crystal; space group; method; remark; total magnetic moment [μB/formula unit]
Cl5K2NOs; I4mm; GGA-PBE; -; 0.00
CaSc8In22TcS48; R3; r²SCAN; the magnetic order is undecided; 3.00
KPb4S5; I4/m; GGA-PBEsol; -; 0.00
Mo2VReS8; P-6m2; HSEsol; another spin order may be lower; 1.60
CaGeLi2Se4; I-4; HSEsol; -; 0.00
potassium magnesium carbonate; R-3m; r²SCAN; -; 0.00
TiVWFe7Co2; Cm; r²SCAN; "doubtful; another spin order may be lower"; 12.65
Ba4Bi3MgO12; Im-3m; HSE; -; 0.00
TaFe2Ir; F-43m; r²SCAN; -; 5.6
SrGa4Bi2Sb2; P-3m1; r2SCAN+rVV10; -; 0.00
CsPuCO5; P63/mmc; r²SCAN; other calculations of this phase find no net moment; 3.00
ScGaO; R-3; r²SCAN; -; 0.00
intermetallic Y2Mg3Rh8Bi3; Pm-3m; r²SCAN; -; 1.73
Ca2TiRuO6; P4/mmm; HSE; another spin order may be lower; 2.0
titanium aluminum antimonide (Ti5AlSb3); P63/mcm; r²SCAN; -; 0.00
V3S4Se2; P3m1; r2SCAN+D3(BJ); other calculations of this phase find no net moment; 3.07
yttrium nickel aluminum silicide (YNiAl2Si); I4/mmm; GGA-PBE; -; 0.00
trilithium hexafluoroaluminate; R-3m; r2SCAN+rVV10; -; 0.00
strontium tin selenide (SrSn2Se5); Cmcm; r²SCAN; -; 0.00
sodium germanate; C2/m; r²SCAN; -; 0.00
AlCGaLaMn2; P4mm; GGA-PBEsol; another spin order may be lower; 1.46
tin vanadium oxide (Sn7VO16); Immm; r2SCANh; the magnetic order is undecided; 1.00
cadmium telluride (CdTe2); Cc; r2SCAN+rVV10; -; 0.00
Br2Ca2Te; R3m; HSE06+D3; -; 0.00
intermetallic LaPdBi2; P4/nmm; r2SCAN+rVV10; -; 0.00
cesium lithium antimonide (CsLi2Sb); Pmmn; r2SCAN+rVV10; -; 0.00
copper(I) dicyanamide; Cmcm; r2SCAN+rVV10; -; 0.00
rubidium bismuth vanadium oxide (RbBiV2O6); P4/mmm; r2SCAN+U; -; 0.00
intermetallic CoAg2Al2; R3m; GGA-PBEsol; another spin order may be lower; 0.94
LaSb2O; Pmn21; r²SCAN; -; 0.00
samarium bismuth oxide (SmBiO); P4/nmm; r²SCAN; 4f moments left out; 0.00
iron(III) tellurite; Pnma; r²SCAN; -; 0.00